Calculated properties

We ran SevenNet-l3i5 (machine-learned potential) on Ge and found that its volume of the unit cell (8 atoms) is 190.1 Å³ and its volume per atom is 23.76 Å³. When orthorhombic Zn2AsN3 (Cmc21) is calculated with r2SCAN+D4, the volume of the unit cell is 272.6 Å³ and the number of atoms in the cell is 24. We ran PBE+D3(BJ) on tetragonal Cd4S2TeSe (I-42m) and found that its volume of the unit cell (16 atoms) is 452.0 Å³. When orthorhombic CaMg4Ag (Pmma) is calculated with DFT-r2SCAN, the volume of the unit cell (12 atoms) is 293.9 Å³.